Calculated properties

formula & space group & functional & result \\
\hline
rhombohedral ordered Sc0.75Al0.25N & R-3m, no. 166 & r2SCAN meta-GGA & volume of the unit cell (hexagonal axes, 24 atoms) 256.0 Å³ \\
monoclinic KHCl2 & C2/c, no. 15 & r2SCAN+D3(BJ)-ATM & cell volume (Z = 4) 414.9 Å³ \\
tetragonal Ta5Si3 & - & HSE06 hybrid DFT & unit cell volume 504.0 Å³; number of atoms in the cell 32 \\
trigonal CdHgTe2 & P3m1, no. 156 & r2SCAN meta-GGA & cell volume 141.8 Å³; number of formula units Z 1 \\